Computed values

According to PET-OMAD-S (machine-learned potential), In4As3N [P-43m] has an average linear CTE at 300 K of 5.002 ×10⁻⁶ K⁻¹, a Gruneisen gamma at 300 K of 0.645, an isobaric heat capacity at 300 K of 184.96 J/(mol K) and a S(298.15 K) of 283.76 J/(mol K).
At the PBEsol level, Ga2Y [P6/mmm] shows an average linear CTE at 300 K of 12.92 ×10⁻⁶ K⁻¹, an in-plane (⊥ c) coefficient of linear thermal expansion at 300 K of 11.54 ×10⁻⁶ K⁻¹, a linear thermal expansivity along c at 300 K of 15.68 ×10⁻⁶ K⁻¹, a Gruneisen gamma at 300 K of 1.508, an isobaric heat capacity at 300 K of 73.35 J/(mol K) and a S(298.15 K) of 112.02 J/(mol K).
According to r2SCAN, harmonic, at constant volume, CsSrAs [P4/nmm] (element: Sr) has a r2SCAN harmonic phonon heat capacity at 298 K of 73.5 J/(mol K).
According to a learned potential, harmonic, on a structure that the potential relaxed and DFT didn't, MgLi2H4 [I4/mmm] has an ω_upper/ω_lower of the lowest phonon gap (MLIP, 1 if none) of 1, an EZP (ML potential) of 123.8 meV/atom and a harmonic lattice entropy at 298 K from ML force field phonons of 72.8 J/(mol K).
At the r2SCAN, harmonic, at constant volume level, ThB2C [Pmma] shows a r2SCAN harmonic phonon heat capacity at 298 K of 66.8 J/(mol K).
At the r2SCAN, harmonic, at constant volume level, BaRa2TeO6 [R-3] shows a r2SCAN harmonic phonon heat capacity at 298 K of 206 J/(mol K).
At the PBEsol level, PbAs2O6 [P-31m] shows a lowest q = 0 optical phonon frequency ν_opt (minus sign if imaginary) of 84.75 cm-1, an average linear CTE at 300 K of 6.949 ×10⁻⁶ K⁻¹, a Gruneisen gamma at 300 K of 1.030, an isobaric heat capacity at 300 K of 164.34 J/(mol K) and a S(298.15 K) of 174.06 J/(mol K).
According to PBEsol, harmonic, at constant volume, RaHBr [P4/nmm] has a constant-volume heat capacity at 298 K (PBEsol, harmonic approximation) of 58.5 J/(mol K).
According to PBEsol, harmonic, at constant volume, hexagonal LiZnSb [P63mc] (element: Sb) has a constant-volume heat capacity at 298 K (PBEsol, harmonic approximation) of 71.1 J/(mol K).
According to PBEsol, quasi-harmonic to first order, at constant pressure, with the electrons' part, if any, AlMoSi [P3_212] has a PBEsol specific heat at constant pressure at 300 K of 66.3 J/(mol K).
According to PBEsol, BaSe3 (barium triselenide) [P-42_1m] has a lowest q = 0 optical phonon frequency ν_opt (minus sign if imaginary) of 59.12 cm-1, an average linear CTE at 300 K of 21.00 ×10⁻⁶ K⁻¹, a Gruneisen gamma at 300 K of 1.508, an isobaric heat capacity at 300 K of 99.44 J/(mol K) and a S(298.15 K) of 173.20 J/(mol K).
According to PBEsol, Sr2SeS [P4/mmm] has an average linear CTE at 300 K of 14.27 ×10⁻⁶ K⁻¹, a Gruneisen gamma at 300 K of 1.489, an isobaric heat capacity at 300 K of 97.80 J/(mol K) and a S(298.15 K) of 149.84 J/(mol K).
At the PBEsol, harmonic, at constant volume level, Ag2Tl2TeS [Pmn2_1] shows a constant-volume heat capacity at 298 K (PBEsol, harmonic approximation) of 147.0 J/(mol K).
According to self-consistent phonons (a learned potential corrected by r2SCAN, on DFT's structure as the potential relaxed it when warm), nadorite (PbSbO2Cl) has a lowest temperature of dynamical stability from SCPH with an r2SCAN-corrected MLIP of 0.0 K, a lowest static phonon frequency among unit-cell-doubling modes at 300 K from SCPH using an r²SCAN-corrected interatomic potential of 25 cm-1, a static ω(Γ) of the lowest optical branch at T = 300 K (SCPH, ML potential corrected to r2SCAN) of 57 cm-1, a minimum static SCPH frequency in the supercell at 300 K with a machine-learned potential corrected to r2SCAN of 18 cm-1, a lattice vibrational entropy at T = 300 K (SCPH, ML force field corrected to r2SCAN) of 160.5 J/(mol K) and a F_vib(300 K, SCPH, r2SCAN-corrected MLIP) of -12.0 meV/atom.
At the PBEsol level, Cd4CaSrP4 [C2/m] shows an average linear CTE at 300 K of 13.69 ×10⁻⁶ K⁻¹, a Gruneisen gamma at 300 K of 1.456, an isobaric heat capacity at 300 K of 238.7 J/(mol K) and a S(298.15 K) of 355.6 J/(mol K).
At the PET-OMAD-S (machine-learned potential) level, fcc hafnium (Hf) shows an average linear CTE at 300 K of 2.297 ×10⁻⁶ K⁻¹, a Gruneisen gamma at 300 K of 0.401, an isobaric heat capacity at 300 K of 24.67 J/(mol K) and a S(298.15 K) of 51.15 J/(mol K). In the lab, Hf (P63/mmc) shows a linear thermal expansion coefficient of 6.12 10⁻⁶/K (298 K), a Grüneisen parameter of 0.98 and a standard entropy of 44 J/(mol K) (298 K). In the lab, Hf (hcp, P63/mmc) shows a heat capacity of 6.15 cal/(mol K) (298.15 K).